formula & space group & functional & remark & K/G & longitudinal acoustic velocity [km/s] & shear-wave speed c$_{s}$ [km/s] & mean sound speed [km/s] & Debye characteristic temperature [K] & minimum lattice thermal conductivity κ$_{min}$ [W/m·K] \\
\hline
Mg3Zr2 & R-3m & r²SCAN & metallic, and in good metals electrons carry most of the heat & 2.03 & 5.06 & 2.76 & 3.08 & 325 & 0.74 \\
Y6Ir2Te3Se & C2/m & r2SCAN+rVV10 & metallic, and in good metals electrons carry most of the heat & 1.92 & 4.12 & 2.28 & 2.54 & 253 & 0.54 \\
V5IrPt4 & P4/mmm & r²SCAN & metallic, and in good metals electrons carry most of the heat & 1.69 & 5.34 & 3.07 & 3.41 & 420 & 1.1 \\
Sc4GeTeSe2 & P2/m & r²SCAN & metallic, and in good metals electrons carry most of the heat & 1.57 & 5.32 & 3.12 & 3.46 & 369 & 0.82 \\
FeBa$_{2}$SbS$_{5}$ & #62 & r2SCAN+rVV10 & - & 1.72 & 3.75 & 2.15 & 2.38 & 238 & 0.50 \\
Th2Hg & I4/mcm & r²SCAN & metallic, and in good metals electrons carry most of the heat & 2.77 & 2.98 & 1.47 & 1.65 & 159 & 0.34 \\
OsCa$_{2}$Na$_{3}$O$_{6}$ & #12 & r²SCAN & - & 1.63 & 5.66 & 3.28 & 3.64 & 466 & 1.3 \\
ordered Mg$_{0.25}$Zn$_{0.75}$Pd & #123 & r²SCAN & metallic, and in good metals electrons carry most of the heat & 2.55 & 4.82 & 2.45 & 2.74 & 337 & 0.92 \\
C$_{6}$H$_{8}$AuCl$_{5}$N$_{4}$ & #15 & r2SCAN+rVV10 & - & 3.44 & 3.31 & 1.51 & 1.71 & 213 & 0.62 \\
Ba3Hf2VO9 & C2/m & r2SCAN+U & - & 1.56 & 6.33 & 3.72 & 4.12 & 512 & 1.3 \\
FeGa$_{2}$P$_{3}$O$_{12}$ & #5 & r2SCAN+U & - & 1.44 & 4.52 & 2.71 & 3.00 & 378 & 0.99 \\
BeGd$_{2}$EuO$_{5}$ & #14 & r²SCAN & - & 1.90 & 5.50 & 3.06 & 3.41 & 442 & 1.2 \\
AlMgLiF$_{6}$ & #150 & r²SCAN & - & 1.72 & 6.94 & 3.97 & 4.41 & 611 & 1.8 \\
In$_{2}$Au$_{2}$Y & #59 & r²SCAN & metallic, and in good metals electrons carry most of the heat & 3.19 & 3.37 & 1.59 & 1.79 & 186 & 0.45 \\
BaMo$_{3}$B$_{4}$O$_{12}$ & #5 & r2SCAN+U & - & 2.99 & 6.82 & 3.28 & 3.69 & 487 & 1.5 \\
NiCo$_{4}$ & #71 & r²SCAN & metallic, and in good metals electrons carry most of the heat & 2.26 & 6.08 & 3.21 & 3.59 & 484 & 1.4 \\
Pt9Ga2Sb & P4/mmm & r²SCAN & metallic, and in good metals electrons carry most of the heat & 3.49 & 4.19 & 1.91 & 2.15 & 257 & 0.72 \\
Zn$_{2}$Pr & #74 & r²SCAN & metallic, and in good metals electrons carry most of the heat & 2.34 & 3.54 & 1.85 & 2.07 & 221 & 0.52 \\
RhLa$_{2}$Si & #38 & r²SCAN & metallic, and in good metals electrons carry most of the heat & 4.74 & 3.52 & 1.43 & 1.62 & 164 & 0.41 \\
V$_{2}$Ti$_{3}$N$_{4}$ & #12 & r²SCAN & metallic, and in good metals electrons carry most of the heat & 1.57 & 9.23 & 5.42 & 6.01 & 831 & 2.4 \\
BiCa$_{6}$O$_{8}$ & #225 & r²SCAN & metallic, and in good metals electrons carry most of the heat & 1.56 & 6.57 & 3.86 & 4.28 & 518 & 1.3 \\
Y$_{8}$Sb$_{4}$AsSe$_{3}$ & #166 & r2SCAN+rVV10 & metallic, and in good metals electrons carry most of the heat & 1.58 & 4.82 & 2.83 & 3.13 & 312 & 0.65 \\
AlKAs$_{2}$O$_{7}$ & #2 & r²SCAN & - & 1.32 & 5.63 & 3.46 & 3.81 & 478 & 1.2 \\
Sn$_{2}$MoNb$_{5}$ & #115 & r²SCAN & metallic, and in good metals electrons carry most of the heat & 3.12 & 5.33 & 2.52 & 2.84 & 321 & 0.83 \\